{"compound": "KBe2InF8", "space_group": "C2/m, No. 12", "method": "r²SCAN", "average atomic basin volume of potassium from Bader analysis [Å³]": 20.7, "average atomic basin volume of beryllium from Bader analysis [Å³]": 1.3, "average atomic basin volume of indium from Bader analysis [Å³]": 11.0, "average atomic basin volume of fluorine from Bader analysis [Å³]": 16.1}
{"compound": "Sr2IrSi", "space_group": "R3m, No. 160", "method": "r²SCAN+rVV10", "average atomic basin volume of strontium from Bader analysis [Å³]": 35.5, "average atomic basin volume of iridium from Bader analysis [Å³]": 34.3, "average atomic basin volume of silicon from Bader analysis [Å³]": 18.7}
{"compound": "Sc3Al2Ge4", "space_group": "C2/m, No. 12", "method": "r²SCAN", "average atomic basin volume of scandium from Bader analysis [Å³]": 11.8, "average atomic basin volume of aluminum from Bader analysis [Å³]": 9.5, "average atomic basin volume of germanium from Bader analysis [Å³]": 28.8}
{"compound": "DyRuAsO", "space_group": "P4/nmm", "method": "r²SCAN", "average atomic basin volume of dysprosium from Bader analysis [Å³]": 14.5, "average atomic basin volume of ruthenium from Bader analysis [Å³]": 17.6, "average atomic basin volume of arsenic from Bader analysis [Å³]": 20.3, "average atomic basin volume of oxygen from Bader analysis [Å³]": 12.5}
{"compound": "Ho3Rh3Ga8", "space_group": "Immm", "method": "r²SCAN", "average atomic basin volume of holmium from Bader analysis [Å³]": 16.2, "average atomic basin volume of rhodium from Bader analysis [Å³]": 19.3, "average atomic basin volume of gallium from Bader analysis [Å³]": 17.5}
{"compound": "Ba8BiSb3At4", "space_group": "R-3m, No. 166", "method": "r²SCAN+rVV10", "average atomic basin volume of barium from Bader analysis [Å³]": 31.8, "average atomic basin volume of bismuth from Bader analysis [Å³]": 62.2, "average atomic basin volume of antimony from Bader analysis [Å³]": 60.5, "average atomic basin volume of astatine from Bader analysis [Å³]": 62.7}
{"compound": "Ni12Sn3Si", "space_group": "P4/mmm, No. 123", "method": "r²SCAN", "average atomic basin volume of nickel from Bader analysis [Å³]": 11.4, "average atomic basin volume of tin from Bader analysis [Å³]": 14.6, "average atomic basin volume of silicon from Bader analysis [Å³]": 11.0}
{"compound": "KLiSiAs2", "space_group": "C2/m, No. 12", "method": "r²SCAN", "average atomic basin volume of potassium from Bader analysis [Å³]": 22.7, "average atomic basin volume of lithium from Bader analysis [Å³]": 3.5, "average atomic basin volume of silicon from Bader analysis [Å³]": 15.2, "average atomic basin volume of arsenic from Bader analysis [Å³]": 37.6}
{"compound": "LaCo8Si5", "space_group": "I4/mcm, No. 140", "method": "r²SCAN", "average atomic basin volume of lanthanum from Bader analysis [Å³]": 19.0, "average atomic basin volume of cobalt from Bader analysis [Å³]": 11.7, "average atomic basin volume of silicon from Bader analysis [Å³]": 12.5}
{"compound": "CaMg2Ga2N4", "space_group": "Cm", "method": "r²SCAN", "average atomic basin volume of calcium from Bader analysis [Å³]": 12.8, "average atomic basin volume of magnesium from Bader analysis [Å³]": 5.2, "average atomic basin volume of gallium from Bader analysis [Å³]": 9.9, "average atomic basin volume of nitrogen from Bader analysis [Å³]": 17.4}
{"compound": "YbMgCd2", "space_group": "Fm-3m, No. 225", "method": "r²SCAN", "average atomic basin volume of ytterbium from Bader analysis [Å³]": 17.7, "average atomic basin volume of magnesium from Bader analysis [Å³]": 8.2, "average atomic basin volume of cadmium from Bader analysis [Å³]": 33.3}
{"compound": "Sc2Ru5SiB2", "space_group": "P4/mbm, No. 127", "method": "r²SCAN", "average atomic basin volume of scandium from Bader analysis [Å³]": 9.5, "average atomic basin volume of ruthenium from Bader analysis [Å³]": 16.3, "average atomic basin volume of silicon from Bader analysis [Å³]": 11.7, "average atomic basin volume of boron from Bader analysis [Å³]": 7.8}
{"compound": "Y2CuGe4", "space_group": "Amm2", "method": "r²SCAN", "average atomic basin volume of yttrium from Bader analysis [Å³]": 15.8, "average atomic basin volume of copper from Bader analysis [Å³]": 14.6, "average atomic basin volume of germanium from Bader analysis [Å³]": 22.8}
{"compound": "RbPuSnTe3", "space_group": "P2_1/m, No. 11", "method": "r²SCAN+rVV10", "average atomic basin volume of rubidium from Bader analysis [Å³]": 29.8, "average atomic basin volume of plutonium from Bader analysis [Å³]": 23.2, "average atomic basin volume of tin from Bader analysis [Å³]": 27.9, "average atomic basin volume of tellurium from Bader analysis [Å³]": 48.8}
{"compound": "LaNiPdSnSb", "space_group": "P4/nmm, No. 129", "method": "r²SCAN", "average atomic basin volume of lanthanum from Bader analysis [Å³]": 22.5, "average atomic basin volume of nickel from Bader analysis [Å³]": 16.5, "average atomic basin volume of palladium from Bader analysis [Å³]": 20.1, "average atomic basin volume of tin from Bader analysis [Å³]": 22.7, "average atomic basin volume of antimony from Bader analysis [Å³]": 24.3}
{"compound": "AgSbP2S6", "space_group": "P-1, No. 2", "method": "r²SCAN+rVV10", "average atomic basin volume of silver from Bader analysis [Å³]": 20.6, "average atomic basin volume of antimony from Bader analysis [Å³]": 21.6, "average atomic basin volume of phosphorus from Bader analysis [Å³]": 10.8, "average atomic basin volume of sulfur from Bader analysis [Å³]": 26.4}
{"compound": "CaAu2Ga2", "space_group": "P4/nmm, No. 129", "method": "r²SCAN", "average atomic basin volume of calcium from Bader analysis [Å³]": 14.5, "average atomic basin volume of gold from Bader analysis [Å³]": 26.8, "average atomic basin volume of gallium from Bader analysis [Å³]": 16.6}
{"compound": "ScTa3Fe8", "space_group": "R3m, No. 160", "method": "r²SCAN", "average atomic basin volume of scandium from Bader analysis [Å³]": 10.0, "average atomic basin volume of tantalum from Bader analysis [Å³]": 15.9, "average atomic basin volume of iron from Bader analysis [Å³]": 13.2}
{"compound": "ErMnGe", "space_group": "Pnma, No. 62", "method": "r²SCAN", "average atomic basin volume of erbium from Bader analysis [Å³]": 16.6, "average atomic basin volume of manganese from Bader analysis [Å³]": 16.2, "average atomic basin volume of germanium from Bader analysis [Å³]": 25.1}
{"compound": "MnCo3Pt4", "space_group": "Pmma, No. 51", "method": "r²SCAN", "average atomic basin volume of manganese from Bader analysis [Å³]": 9.6, "average atomic basin volume of cobalt from Bader analysis [Å³]": 10.2, "average atomic basin volume of platinum from Bader analysis [Å³]": 17.3}
{"compound": "Y2In3Ge", "space_group": "Pmm2, No. 25", "method": "r²SCAN", "average atomic basin volume of yttrium from Bader analysis [Å³]": 18.2, "average atomic basin volume of indium from Bader analysis [Å³]": 28.3, "average atomic basin volume of germanium from Bader analysis [Å³]": 26.6}
{"compound": "MnFeNi6", "space_group": "P4/mmm, No. 123", "method": "r²SCAN", "average atomic basin volume of manganese from Bader analysis [Å³]": 10.1, "average atomic basin volume of iron from Bader analysis [Å³]": 10.1, "average atomic basin volume of nickel from Bader analysis [Å³]": 11.3}
{"compound": "PrRu4Sb12", "space_group": "Im-3, No. 204", "method": "r²SCAN", "average atomic basin volume of praseodymium from Bader analysis [Å³]": 22.8, "average atomic basin volume of ruthenium from Bader analysis [Å³]": 19.4, "average atomic basin volume of antimony from Bader analysis [Å³]": 25.5}
{"compound": "iridium(IV) fluoride", "space_group": "Cmce, No. 64", "method": "r²SCAN+rVV10", "average atomic basin volume of iridium from Bader analysis [Å³]": 12.0, "average atomic basin volume of fluorine from Bader analysis [Å³]": 12.2}